First-principles data

Task: estimate the r2SCAN meta-GGA result for AuLaGe in No. 194.
Answer: stiffness matrix element C11 175 GPa, stiffness matrix element C12 70.8 GPa, stiffness matrix element C13 55.1 GPa, stiffness matrix element C33 107 GPa and stiffness matrix element C44 38.4 GPa